DFT results

Calculations on KNaNbBr6 [P-31c] with r2SCAN+rVV10 yield a quadrupole coupling size (Na) of 0.530 MHz, a highest NQR line (Na) of 0.267 MHz, a field gradient Vzz (Nb) of 13.6 ×10²¹ V/m², a field gradient's asymmetry (Nb) of 0.02, a quadrupole coupling size (Nb) of 106 MHz and a highest NQR line (Nb) of 17.6 MHz.
With DFT (r2SCAN), we obtain for La2Rh5Ga4 [Fmmm, no. 69] a quadrupole coupling size (Ga) of 40.4 MHz and a highest NQR line (Ga) of 21.3 MHz.
Calculations on Ac2NiScO6 [C2/m] with r2SCAN+U yield a quadrupole coupling size (Sc) of 13.9 MHz, a highest NQR line (Sc) of 2.94 MHz, a field gradient Vzz (Ac) of 12.1 ×10²¹ V/m² and a field gradient's asymmetry (Ac) of 0.74.
Calculations on La2MgNi4As3 [P-4m2, no. 115] with DFT (r2SCAN) yield a quadrupole coupling size (Mg) of 2.30 MHz and a highest NQR line (Mg) of 0.690 MHz.
Calculations on In2ZrBr6 [P4/mnc, no. 128] with r2SCAN+rVV10 yield a quadrupole coupling size (Zr) of 6.22 MHz and a highest NQR line (Zr) of 1.87 MHz.
Calculations on V5B2S [I4/mcm] with DFT (r2SCAN) yield a quadrupole coupling size (S) of 5.56 MHz and a highest NQR line (S) of 2.78 MHz.
Calculations on CaCuAu11 [C2/m, no. 12] with DFT (r2SCAN) yield a quadrupole coupling size (Cu) of 15.0 MHz and a highest NQR line (Cu) of 8.42 MHz.
With DFT (r2SCAN), we obtain for CaPtCuSi2 [I-4m2] a quadrupole coupling size (Cu) of 4.29 MHz, a highest NQR line (Cu) of 2.15 MHz and a field gradient's asymmetry (Si) of 0.92.
Calculations on La3SbN2 [Pmmn, no. 59] with DFT (r2SCAN) yield a quadrupole coupling size (N) of 0.451 MHz and a highest NQR line (N) of 0.419 MHz.
Calculations on Ta4CoP [P4/mcc, no. 124] with DFT (r2SCAN) yield a quadrupole coupling size (Co) of 23.5 MHz, a highest NQR line (Co) of 5.05 MHz, a field gradient Vzz (P) of 7.04 ×10²¹ V/m² and a field gradient's asymmetry (P) of 0.00.
With r2SCAN+rVV10, we obtain for C2H8CoMoN2O4 [P21/c, no. 14] a quadrupole coupling size (Mo) of 2.55 MHz and a highest NQR line (Mo) of 0.708 MHz.
With DFT (r2SCAN), we obtain for Sc2MgAu4Al [R-3m] a quadrupole coupling size (Mg) of 1.92 MHz, a highest NQR line (Mg) of 0.576 MHz, a field gradient Vzz (Al) of -0.28 ×10²¹ V/m², a field gradient's asymmetry (Al) of 0.00, a quadrupole coupling size (Al) of 1.00 MHz and a highest NQR line (Al) of 0.301 MHz.
Calculations on CsLiAs [C2/m, no. 12] with r2SCAN+rVV10 yield a quadrupole coupling size (Li) of 0.197 MHz, a highest NQR line (Li) of 0.099 MHz, a field gradient Vzz (As) of 31.2 ×10²¹ V/m², a field gradient's asymmetry (As) of 0.07, a quadrupole coupling size (As) of 235 MHz and a highest NQR line (As) of 117 MHz.
With DFT (r2SCAN), we obtain for BaRuV2O8 [P-3] a quadrupole coupling size (Ru) of 169 MHz, a highest NQR line (Ru) of 50.4 MHz, a field gradient Vzz (V) of 1.28 ×10²¹ V/m², a field gradient's asymmetry (V) of 0.41, a quadrupole coupling size (V) of 1.61 MHz and a highest NQR line (V) of 0.339 MHz.
Calculations on La2NiIrGa [P4/nmm, no. 129] with DFT (r2SCAN) yield a quadrupole coupling size (Ga) of 15.1 MHz and a highest NQR line (Ga) of 7.55 MHz.
Calculations on CuCrHfS4 [P2/m, no. 10] with DFT (r2SCAN) yield a quadrupole coupling size (Hf) of 298 MHz and a highest NQR line (Hf) of 63.8 MHz.
With r2SCAN+rVV10, we obtain for RbNaTlBi [R3m, no. 160] a quadrupole coupling size (Na) of 4.20 MHz, a highest NQR line (Na) of 2.10 MHz, a field gradient Vzz (Tl) of 1.61 ×10²¹ V/m², a field gradient's asymmetry (Tl) of 0.00, a field gradient Vzz (Bi) of -7.04 ×10²¹ V/m² and a field gradient's asymmetry (Bi) of 0.00.
With DFT (r2SCAN), we obtain for LaBN2 [R-3c, no. 167] a quadrupole coupling size (B) of 2.64 MHz and a highest NQR line (B) of 1.32 MHz.
Calculations on SrZn2Sb2 [P-3m1, no. 164] with r2SCAN+rVV10 yield a quadrupole coupling size (Zn) of 3.44 MHz, a highest NQR line (Zn) of 1.03 MHz, a field gradient Vzz (Sb) of -5.35 ×10²¹ V/m², a field gradient's asymmetry (Sb) of 0.00, a quadrupole coupling size (Sb) of 70.3 MHz and a highest NQR line (Sb) of 21.1 MHz.
With DFT (r2SCAN), we obtain for BaCa2Ag9 [R-3m, no. 166] a quadrupole coupling size (Ca) of 0.219 MHz and a highest NQR line (Ca) of 0.047 MHz.
With r2SCAN+U, we obtain for BiCoTeO6 [P-31c] a quadrupole coupling size (Co) of 2.62 MHz, a highest NQR line (Co) of 0.562 MHz, a field gradient Vzz (Te) of 4.77 ×10²¹ V/m², a field gradient's asymmetry (Te) of 0.00, a field gradient Vzz (O) of -11.0 ×10²¹ V/m² and a field gradient's asymmetry (O) of 0.65.
With DFT (r2SCAN), we obtain for NiCuAl [Pnma, no. 62] a quadrupole coupling size (Cu) of 12.6 MHz, a highest NQR line (Cu) of 6.47 MHz, a field gradient Vzz (Al) of -0.98 ×10²¹ V/m², a field gradient's asymmetry (Al) of 0.89, a quadrupole coupling size (Al) of 3.48 MHz and a highest NQR line (Al) of 0.938 MHz.
Calculations on CuCrTe4 [P2/m, no. 10] with r2SCAN+rVV10 yield a quadrupole coupling size (Cr) of 3.15 MHz and a highest NQR line (Cr) of 1.60 MHz.
With DFT (r2SCAN), we obtain for Ag8InGa2 [C2/m] a quadrupole coupling size (Ga) of 9.36 MHz and a highest NQR line (Ga) of 4.74 MHz.